- Nd5Ir2 in C2/c: r2SCAN (remark: 4f levels left out) computed E<sub>g</sub> 0.00 eV
- Nb6Cr in C2/m: r2SCAN (remark: without LO-TO splitting) maximum zone-center phonon frequency (no LO-TO splitting) 231 cm⁻¹
- TiBrCl2 in Amm2: r2SCAN+U+rVV10 m<sub>h</sub>* along a 0.92 m₀, effective hole mass parallel to b 8.9 m₀, effective hole mass along the crystallographic c axis 26 m₀
- orthorhombic MgZrCo in Cmcm, pressurized to 6 GPa: vdW-DF3-opt1 electronic density of states near the Fermi level (within about 0.2 eV) 0.675 states/eV per atom
- orthorhombic ScPO<sub>4</sub> (scandium phosphate) in Cmcm: r2SCAN DOS effective mass m<sub>d</sub>* of the conduction band 1.5 m₀, effective density of states in the conduction band at 300 K 4.5e+19 per cm³, energy distance from the lowest conduction band to the next 0.84 eV, hole effective mass m<sub>p</sub>* 2.1 m₀, m<sub>h</sub>* (DOS) 5.6 m₀, effective valence band density of states (300 K) 3.4e+20 per cm³
- rhombohedral Co<sub>2</sub>MoSi<sub>3</sub> in R3m, (11-20) surface, 5.7 Å thick film: HSE06 computed direct gap E<sub>g</sub>,dir 0.276 eV
- bixbyite indium oxide in Ia-3, fluorine at the oxygen position (F<sub>O</sub>): DD-RSH-CAM (remark: further charges may be stable) (1+/0) level relative to the valence band maximum 3.67 eV, (1+/0) level's depth below the conduction band minimum 0.03 eV
- RuCd2Sb in P42/mnm: r2SCAN volume per atom 22.5 A^3/atom
- trigonal ordered CoSe<sub>0.5</sub>S<sub>1.5</sub> in P-3m1: r2SCAN+rVV10 density of electronic states at ε<sub>F</sub> 0.72 per eV per atom
- monoclinic Ba<sub>2</sub>SrWO<sub>6</sub> in C2/m, electrons as charge carriers: HSE06 + spin-orbit coupling Seebeck coefficient α for a doping density of 1e+18/cm³ at 900 K -717 μV K⁻¹, Seebeck coefficient α for a doping density of 1e+19/cm³ at 900 K -519 μV K⁻¹, Seebeck coefficient α for a doping density of 1e+20/cm³ at 900 K -324 μV K⁻¹, Seebeck coefficient α for a doping density of 1e+21/cm³ at 900 K -146 μV K⁻¹
- orthorhombic SnCGeSi<sub>5</sub> in Pmm2, under +2.25% shear between [001] and [010]: GFN1-xTB (tight binding) softest optical mode frequency at q = 0 (negative if unstable) 53.05 cm⁻¹
- zinc-blende ZnS in F-43m, Na on Zn's site next to a vacancy of S: r2SCAN association energy (positive if bound) for Na<sub>Zn</sub><sup>1-</sup> + V<sub>S</sub><sup>2+</sup> -> (Na<sub>Zn</sub>-V<sub>S</sub>)<sup>1+</sup> 1.40 eV, association energy (positive if bound) for Na<sub>Zn</sub><sup>1-</sup> + V<sub>S</sub><sup>0</sup> -> (Na<sub>Zn</sub>-V<sub>S</sub>)<sup>1-</sup> 0.84 eV
- orthorhombic YAg<sub>2</sub>F<sub>5</sub> in Pnma: r2SCAN one-dimensional rms displacement of Ag atoms at 0 K 0.048 Å, one-dimensional rms displacement of Y atoms at 0 K 0.040 Å, one-dimensional rms displacement of F atoms at 0 K 0.070 Å
- orthorhombic CaZnO<sub>2</sub> in Pnma, electrons as charge carriers: HSE06 + spin-orbit coupling Seebeck coefficient α for a doping density of 1e+18/cm³ at 300 K -364 μV K⁻¹, Seebeck coefficient α for a doping density of 1e+19/cm³ at 300 K -177 μV K⁻¹, Seebeck coefficient α for a doping density of 1e+20/cm³ at 300 K -51 μV K⁻¹
- cubic Co<sub>3</sub>Pt in Pm-3m: PBEsol softest optical mode frequency at q = 0 (negative if unstable) 116.7 cm⁻¹
- Si<sub>0.125</sub>Ge<sub>0.875</sub>/GaP<sub>0.3125</sub>Sb<sub>0.6875</sub> heterojunction, (110) orientation, at the in-plane lattice constant of In<sub>0.25</sub>Ga<sub>0.75</sub>As: HSE06 + spin-orbit coupling (remark: this method failed a lab check: barrier for electrons) E<sub>c</sub>(GaP<sub>0.3125</sub>Sb<sub>0.6875</sub>) - E<sub>c</sub>(Si<sub>0.125</sub>Ge<sub>0.875</sub>) 0.360 eV
- CaHfIrO6 in P-31c: r2SCAN hole effective mass m<sub>h</sub>* in the (001) plane 3.8 m₀, effective hole mass along the crystallographic c axis 7.1 m₀
- tetragonal Zr<sub>5</sub>Zn in P4/mmm: r2SCAN shear modulus of elasticity 34.3 GPa, Young's modulus (Y) 91.7 GPa, lateral contraction ratio ν 0.34, theoretical density 6.62 g/cc, bulk modulus 92.8 GPa, universal elastic anisotropy index 2.4
- orthorhombic LiCoPaO<sub>4</sub> in Imma: r2SCAN+U Curie-Weiss temperature θ<sub>CW</sub> -15 K
- L12 LaPd3 in Pm-3m: r2SCAN absorption cross section per unit volume of a small sphere in water from 400 to 700 nm 8.3 μm²/μm³, absorption cross section per unit volume of a small sphere in water from 700 to 1350 nm 6.9 μm²/μm³
- Ba2BiGaO6 in Fm-3m: r2SCAN reflectance at 450 nm 16 %, reflectance at 550 nm 15 %, reflectance at 633 nm 15 %, reflectance at 650 nm 15 %
- trigonal AgCuF<sub>6</sub> in P312, absolute temperature 300 K: r2SCAN phononic part of the thermal conductivity for heat flow along the crystallographic a axis 7.4 W/(m·K), lattice thermal conductivity along [010] 7.4 W/(m·K), LTC along the c-axis 13 W/(m·K)
- tetragonal ordered PbS<sub>0.5</sub>Se<sub>0.5</sub> in P4mm, gold at the lead position (Au<sub>Pb</sub>) (next to 4 S and 2 Se), x_Au = 6.25%: rVV10 lattice parameter a 4.356 Å, c 6.092 Å, average nearest-neighbor distance at the 6-coordinate dopant site 3.066 Å, change in cell volume per atom -0.174 %
- tetragonal TiNiIr<sub>2</sub> in P4/mmm: r2SCAN interband contribution to ε<sub>2</sub> at 3 eV 31, interband contribution to ε<sub>2</sub> at 5 eV 8.1
- wurtzite aluminum nitride, silicon at the aluminum position paired with gallium at the aluminum position (Si<sub>Al</sub>–Ga<sub>Al</sub>): PBE0 association energy (positive if bound) for Ga<sub>Al</sub><sup>0</sup> + Si<sub>Al</sub><sup>1+</sup> -> (Ga<sub>Al</sub>-Si<sub>Al</sub>)<sup>1+</sup> 0.03 eV, association energy (positive if bound) for Ga<sub>Al</sub><sup>0</sup> + Si<sub>Al</sub><sup>1-</sup> -> (Ga<sub>Al</sub>-Si<sub>Al</sub>)<sup>1-</sup> 0.26 eV
- MgB4 in Pnma: r2SCAN C<sub>11</sub> 241 GPa, C<sub>12</sub> 13.1 GPa, C<sub>13</sub> 175 GPa, C<sub>22</sub> 515 GPa, C<sub>23</sub> 37.7 GPa, C<sub>33</sub> 297 GPa
- Sr3Mg2Au4 in C2/m: r2SCAN Fermi-level DOS including spin-orbit effects 0.47 per eV per atom
- La2Rh2Ga in C2/c: r2SCAN NN Rh–Ga separation 2.59 Å, NN La–Rh separation 2.92 Å
- Ag2SiS3 in P21/c: r2SCAN + spin-orbit coupling spin splitting of the valence band 0.00 meV, valence-band spin-splitting strength α<sub>v</sub> 0.00 eV Å, spin-splitting energy ΔE (CB) 0.00 meV, spin-splitting strength α in the conduction band 0.00 eV Å
- cubic Y<sub>6</sub>MgSe<sub>8</sub> in Fm-3m: r2SCAN+rVV10 optical dielectric constant (real part, 633 nm) -0.23, ε″(633 nm) 2.0
- Ba3Al2F12 in Pnnm: r2SCAN ε<sub>s</sub> 10.2
- tetragonal Sc<sub>4</sub>TiN<sub>4</sub> in I4/m: MACE-MPA-0 (machine-learned potential) compression modulus 155 GPa